With HSEsol, we obtain for the (11-20) surface of ordered Ba0.75Sr0.25 (space group P-6m2, no. 187) (thickness t = 8.6 Å) (remark: doubtful) a density of states within about 0.2 eV of the Fermi energy of 1.117 states/eV per atom.
Calculations on n-type carriers in Cs2SiP2 (space group Ibam, no. 72) with HSE06 + SOC yield an absolute Seebeck coefficient S(T = 300 K) at doping level N = 1e+18 cm⁻³ of -605 μV/K, an absolute Seebeck coefficient S(T = 300 K) at doping level N = 1e+19 cm⁻³ of -407 μV/K, an absolute Seebeck coefficient S(T = 300 K) at doping level N = 1e+20 cm⁻³ of -216 μV/K and an absolute Seebeck coefficient S(T = 300 K) at doping level N = 1e+21 cm⁻³ of -70 μV/K.
With r²SCAN+U, we obtain for AgCu4F8 (space group C2/m, no. 12) a V_zz(Ag) of 2.61 ×10²¹ V/m² and an Ag-site field-gradient asymmetry parameter of 0.99.
Calculations on Mg2HgCdS4 (space group I-42m, no. 121) with DFT (r2SCAN) yield a root-mean-square displacement of sulfur along the c axis at 298 K of 0.113 angstrom and an rms thermal displacement of S atoms normal to the c axis at 298 K of 0.113 angstrom.
With SevenNet-l3i5+D3(BJ) (machine-learned potential), we obtain for CaMg3O2S2 (space group C2, no. 5) a frequency of the lowest Γ-point optical mode (negative values denote imaginary frequencies) of 128.4 cm-1.
Calculations on Sr4IrZn (space group C2/c) with DFT (r2SCAN) yield a mean Bader atomic volume of strontium of 27.5 Å3, a mean Bader atomic volume of iridium of 41.8 Å3 and a mean Bader atomic volume of zinc of 59.2 Å3.
Calculations on Cd2FeHgTe4 (space group Pmm2) (+2.25% uniaxial strain along [010]) with DFT-PBEsol yield a magnetic moment per atom of 0.00 Bohr magnetons per atom.
Calculations on the hexagonal NiAs(10-10)/pyrochlore La2Zr2O7(110) interface with r²SCAN+rVV10 (remark: this method failed a lab check: work of separation) yield an ideal work of separation (W_sep) of 0.52 J m⁻².